{"compound": "Sn4Te3Se", "space_group": "No. 6", "method": "r²SCAN+rVV10", "cell volume [Å³]": 248.1, "number of formula units Z": 1}